Calculated properties

tetragonal Zr5OsC3 in P4/mmm, no. 123
functional: DFT (r2SCAN)
net magnetic moment: 0.00 μB per formula unit

FeO in P42/mmc
functional: DFT (PBEsol)
remark: not the ground state
total magnetic moment: 2.04 μB/formula unit

orthorhombic LuNi2Cu2Al in Cmmm, no. 65
functional: DFT (r2SCAN)
magnetic moment per formula unit: 0.00 μB

LiI in C2/c
functional: DFT (PBE)
total magnetic moment: 0.00 μB/formula unit